At the PBE+U level, K₃GdV₂O₈ (P3̄m1) shows a volume of the conventional unit cell (14 atoms) of 245.7 Å³.
According to r2SCAN meta-GGA, TiRh (P4/mmm) has a volume of the conventional unit cell (Z = 1) of 29.46 Å³ and a volume per atom of 14.73 Å³.